Compound & Symmetry & Theory & Result \\
\hline
ordered Ta0.5Nb0.5Si & R-3m & PBEsol & volume of the unit cell (hexagonal axes, 12 atoms) 199.5 Å³; volume per atom 16.63 Å³ \\
intermetallic Ti2PdZn & P4/mmm & PBEsol & volume of the unit cell 60.41 Å³; number of formula units Z 1 \\
LaAlI & R-3m & r²SCAN & volume of the unit cell (hexagonal axes) 627.7 Å³; number of atoms in the cell 18; volume per atom 34.87 Å³ \\
intermetallic CaAl4 & I4/mmm & r²SCAN & volume of the unit cell 210.0 Å³; number of atoms in the cell 10 \\